DFT results

When Al3 As2 Ga3 N4 [P3m1, no. 156] is calculated with GGA-PBEsol, the unit cell volume is 169.3 Å³ and the number of atoms in the cell is 12.